Within r²SCAN+U, FeTi₂O₅ (ferrous dititanate) in No. 15 is found to have a molar heat capacity at constant volume at 50 K of 14.4 J/(mol K), a molar heat capacity at constant volume at 100 K of 53.6 J/(mol K), a molar heat capacity at constant volume at 200 K of 117.6 J/(mol K), a molar heat capacity at constant volume at 298 K of 151.2 J/(mol K), a molar heat capacity at constant volume at 600 K of 184.8 J/(mol K) and a molar heat capacity at constant volume at 1000 K of 193.6 J/(mol K).
Er₃Al₂ in No. 136 was studied in r2SCAN meta-GGA, where its molar heat capacity at constant volume at 50 K equals 52.5 J/(mol K), its molar heat capacity at constant volume at 100 K equals 88.5 J/(mol K), its molar heat capacity at constant volume at 200 K equals 112.5 J/(mol K), its molar heat capacity at constant volume at 298 K equals 118.5 J/(mol K), its molar heat capacity at constant volume at 600 K equals 123.0 J/(mol K) and its molar heat capacity at constant volume at 1000 K equals 124.0 J/(mol K).
Within r2SCAN meta-GGA, α-WB in I41/amd is found to have a molar heat capacity at constant volume at 50 K of 6.2 J/(mol K), a molar heat capacity at constant volume at 100 K of 17.2 J/(mol K), a molar heat capacity at constant volume at 200 K of 29.4 J/(mol K), a molar heat capacity at constant volume at 298 K of 37.2 J/(mol K), a molar heat capacity at constant volume at 600 K of 45.8 J/(mol K) and a molar heat capacity at constant volume at 1000 K of 48.4 J/(mol K). When it is measured, the heat capacity is 33.52 J/(mol K) (298.16 K).
Within r2SCAN meta-GGA, Ba2LuRuO6 in Fm-3m is found to have a molar heat capacity at constant volume at 50 K of 46 J/(mol K), a molar heat capacity at constant volume at 100 K of 106 J/(mol K), a molar heat capacity at constant volume at 200 K of 174 J/(mol K), a molar heat capacity at constant volume at 298 K of 205 J/(mol K), a molar heat capacity at constant volume at 600 K of 236 J/(mol K) and a molar heat capacity at constant volume at 1000 K of 244 J/(mol K).
SrAu₂O₄ in No. 88 was studied in r2SCAN meta-GGA, where its molar heat capacity at constant volume at 50 K equals 31.5 J/(mol K), its molar heat capacity at constant volume at 100 K equals 67.2 J/(mol K), its molar heat capacity at constant volume at 200 K equals 112.7 J/(mol K), its molar heat capacity at constant volume at 298 K equals 137.9 J/(mol K), its molar heat capacity at constant volume at 600 K equals 163.1 J/(mol K) and its molar heat capacity at constant volume at 1000 K equals 170.1 J/(mol K).
AlTe in P63/mmc was studied in r²SCAN+rVV10, where its molar heat capacity at constant volume at 50 K equals 17.4 J/(mol K), its molar heat capacity at constant volume at 100 K equals 29.6 J/(mol K), its molar heat capacity at constant volume at 200 K equals 41.8 J/(mol K), its molar heat capacity at constant volume at 298 K equals 45.8 J/(mol K), its molar heat capacity at constant volume at 600 K equals 48.8 J/(mol K) and its molar heat capacity at constant volume at 1000 K equals 49.4 J/(mol K).
Within r²SCAN+U, Y2NiRhO6 in P21/c is found to have a molar heat capacity at constant volume at 50 K of 25 J/(mol K), a molar heat capacity at constant volume at 100 K of 78 J/(mol K), a molar heat capacity at constant volume at 200 K of 157 J/(mol K), a molar heat capacity at constant volume at 298 K of 197 J/(mol K), a molar heat capacity at constant volume at 600 K of 234 J/(mol K) and a molar heat capacity at constant volume at 1000 K of 244 J/(mol K).
Y₂CuB₄O₁₀ in No. 14 was studied in r2SCAN meta-GGA, where its molar heat capacity at constant volume at 50 K equals 20 J/(mol K), its molar heat capacity at constant volume at 100 K equals 75 J/(mol K), its molar heat capacity at constant volume at 200 K equals 175 J/(mol K), its molar heat capacity at constant volume at 298 K equals 250 J/(mol K), its molar heat capacity at constant volume at 600 K equals 359 J/(mol K) and its molar heat capacity at constant volume at 1000 K equals 398 J/(mol K).
Within r2SCAN meta-GGA, SrBiO₂Br in No. 63 is found to have a molar heat capacity at constant volume at 50 K of 41.0 J/(mol K), a molar heat capacity at constant volume at 100 K of 69.0 J/(mol K), a molar heat capacity at constant volume at 200 K of 97.5 J/(mol K), a molar heat capacity at constant volume at 298 K of 109.5 J/(mol K), a molar heat capacity at constant volume at 600 K of 120.5 J/(mol K) and a molar heat capacity at constant volume at 1000 K of 123.0 J/(mol K).
CuScOS in R-3m was studied in r2SCAN meta-GGA, where its molar heat capacity at constant volume at 50 K equals 17.2 J/(mol K), its molar heat capacity at constant volume at 100 K equals 43.2 J/(mol K), its molar heat capacity at constant volume at 200 K equals 74.0 J/(mol K), its molar heat capacity at constant volume at 298 K equals 86.0 J/(mol K), its molar heat capacity at constant volume at 600 K equals 96.0 J/(mol K) and its molar heat capacity at constant volume at 1000 K equals 98.4 J/(mol K).
Within r2SCAN meta-GGA, RbCO2N5 in Cc is found to have a molar heat capacity at constant volume at 50 K of 51.3 J/(mol K), a molar heat capacity at constant volume at 100 K of 78.3 J/(mol K), a molar heat capacity at constant volume at 200 K of 103.5 J/(mol K), a molar heat capacity at constant volume at 298 K of 126.0 J/(mol K), a molar heat capacity at constant volume at 600 K of 176.4 J/(mol K) and a molar heat capacity at constant volume at 1000 K of 202.5 J/(mol K).
Within r2SCAN meta-GGA, Zr₅Sn₃P in No. 193 is found to have a molar heat capacity at constant volume at 50 K of 63.0 J/(mol K), a molar heat capacity at constant volume at 100 K of 144.0 J/(mol K), a molar heat capacity at constant volume at 200 K of 197.1 J/(mol K), a molar heat capacity at constant volume at 298 K of 211.5 J/(mol K), a molar heat capacity at constant volume at 600 K of 221.4 J/(mol K) and a molar heat capacity at constant volume at 1000 K of 223.2 J/(mol K).
Al₃CrO₆ in No. 7 was studied in r²SCAN+U, where its molar heat capacity at constant volume at 50 K equals 4 J/(mol K), its molar heat capacity at constant volume at 100 K equals 30 J/(mol K), its molar heat capacity at constant volume at 200 K equals 108 J/(mol K), its molar heat capacity at constant volume at 298 K equals 162 J/(mol K), its molar heat capacity at constant volume at 600 K equals 221 J/(mol K) and its molar heat capacity at constant volume at 1000 K equals 239 J/(mol K).
Within r2SCAN meta-GGA, Bi₂MgHfO₆ in No. 14 is found to have a molar heat capacity at constant volume at 50 K of 48 J/(mol K), a molar heat capacity at constant volume at 100 K of 100 J/(mol K), a molar heat capacity at constant volume at 200 K of 173 J/(mol K), a molar heat capacity at constant volume at 298 K of 207 J/(mol K), a molar heat capacity at constant volume at 600 K of 237 J/(mol K) and a molar heat capacity at constant volume at 1000 K of 245 J/(mol K).
Ca₃PtO₆ in No. 148 was studied in r2SCAN meta-GGA, where its molar heat capacity at constant volume at 50 K equals 25 J/(mol K), its molar heat capacity at constant volume at 100 K equals 80 J/(mol K), its molar heat capacity at constant volume at 200 K equals 161 J/(mol K), its molar heat capacity at constant volume at 298 K equals 200 J/(mol K), its molar heat capacity at constant volume at 600 K equals 235 J/(mol K) and its molar heat capacity at constant volume at 1000 K equals 244 J/(mol K).
SrScSi₄N₇ in No. 186 was studied in r2SCAN meta-GGA, where its molar heat capacity at constant volume at 50 K equals 18 J/(mol K), its molar heat capacity at constant volume at 100 K equals 61 J/(mol K), its molar heat capacity at constant volume at 200 K equals 140 J/(mol K), its molar heat capacity at constant volume at 298 K equals 198 J/(mol K), its molar heat capacity at constant volume at 600 K equals 278 J/(mol K) and its molar heat capacity at constant volume at 1000 K equals 306 J/(mol K).